orthorhombic potassium silver oxide K3AgO2 (Ibam, #72) was studied in r2SCAN+D3(BJ), where its volume of the conventional unit cell equals 475.9 Å³ and its number of formula units Z equals 4.
hexagonal intermetallic Ta6MnSn2 (P-62m, #189) was studied in DFT-r2SCAN, where its volume of the conventional unit cell equals 162.3 Å³, its number of formula units Z equals 1 and its volume per atom equals 18.03 Å³.